Simulation summary

Q: What does r2SCAN give for HfNiSi [Pnma]?
A: The volume of the conventional unit cell (Z = 4) is 173.0 Å³.